Crystal  Symmetry  Theory  Result
TlSrLaCuO5  P4mm  r2SCAN+U  energy above hull 7 meV/atom; density 7.55 g/cm³; formation energy with spin-orbit coupling -2.184 eV/atom
Ba2AgIn3Ge4  P-4m2  r2SCAN  volume 25.9 Å³ per atom
K₂Hg₂F₇  #65  r2SCAN  volume 16.7 Å³ per atom
CdMnS2  Cm  r2SCAN  volume 23.5 Å³ per atom